DFT results

According to HSE06 + spin-orbit coupling, conduction electrons in monoclinic CuAgGeSe3 [Cc, monoclinic] has a highest power factor over relaxation time (with a coefficient of at least 100 microvolt per K, 300 K) of 1.0 ×10¹⁰ W/(m K² s) and a highest power factor over relaxation time (with a coefficient of at least 100 microvolt per K, 600 K) of 3.0 ×10¹⁰ W/(m K² s).
According to DFT (r2SCAN), ZrV4Mo5 [P4/mmm] has a shear modulus of 42.0 GPa, a Young's modulus of 118 GPa, a Poisson ratio of 0.41, a density of 8.51 g/cm³, a hydrostatic bulk modulus of 210 GPa and a universal anisotropy index of 2.4.
According to r²SCAN + spin-orbit coupling, free holes in cubic barium zinc tungstate (Ba2ZnWO6) [Fm-3m, cubic] has a highest power factor over relaxation time (300 K) of 53 ×10¹⁰ W/(m K² s), a highest power factor over relaxation time (600 K) of 87 ×10¹⁰ W/(m K² s) and a highest power factor over relaxation time (900 K) of 100 ×10¹⁰ W/(m K² s).
At the DFT-LDA level, orthorhombic Al2CaSr [Amm2, orthorhombic] shows a volume of 27.4 Å³ per atom.
At the DFT (r2SCAN) level, tetragonal Al4RhY2Ge2 [I4/mmm, tetragonal] shows a states at the Fermi level per eV per atom of its element (Y 4d) of 0.49, a states at the Fermi level per eV per atom of its element (Rh 4d) of 0.14, a states at the Fermi level per eV per atom of its element (Al 3p) of 0.11, a states at the Fermi level per eV per atom of its element (Ge 4s) of 0.006 and a states at the Fermi level per eV per atom of its element (Ge 4p) of 0.11.
According to DFT (r2SCAN), orthorhombic Sn3Ga3Sc2 [Pmmm, orthorhombic] has an electrons per atom (filled shells, Sn 5s) of 1.4, a band centre from the Fermi level (filled shells, Sn 5s) of -7.40 eV, an electrons per atom (filled shells, Sn 5p) of 2.6 and a band centre from the Fermi level (filled shells, Sn 5p) of -3.68 eV.
According to DFT (r2SCAN), the (11-23) surface of SrPbHg6Ti8O24 [R3] has a surface energy of 0.67 J/m².
At the DFT (r2SCAN) level, MgNi [Pm-3m] shows an interband ε2 (0.5 eV) of 41, an interband ε2 (0.75 eV) of 30, an interband ε2 (1 eV) of 24, an interband ε2 (1.25 eV) of 21, an interband ε2 (1.5 eV) of 18 and an interband ε2 (2 eV) of 10.
According to r²SCAN shifted to the HSE06 gap + spin-orbit coupling, tetragonal HfRb2IBr5 [I4mm, tetragonal] has an onset of direct absorption at 1 per μm of 3.53 eV, a calculated onset above band gap of 0.14 eV, an onset of direct absorption at 10 per μm of 3.88 eV, a direct absorption at 589 nm of 0.00 per μm and an efficiency of an ideal solar cell 0.5 μm thick by direct absorption of 1.2 %.
At the r²SCAN+rVV10 level, a (010) slab of monoclinic Ge4Te3Se [P2/c, monoclinic] (terminated by 2 Te, with 2 Ge beneath) shows a surface energy of 0.36 J/m².
At the HSE06+D3(BJ) level, monoclinic C18H8N4O2 [P21/c, monoclinic] (remark: doubtful: the cell isn't fully relaxed) shows a lowest optical phonon at the zone centre (negative if imaginary) of 24.92 cm⁻¹.
According to DFT (r2SCAN), Ba2PdAl2 [R-3m] has a volume of 33.5 Å³ per atom.